crystal  space group  functional  result
MgZn3O4  P3m1  SevenNet-l3i5 (machine-learned potential)  cell volume V 98.93 Å³; number of formula units Z 1; volume per atom 12.37 Å³
Cs2KTiF6  Immm  r2SCAN+U  unit cell volume (20 atoms) 377.6 Å³; volume per atom 18.88 Å³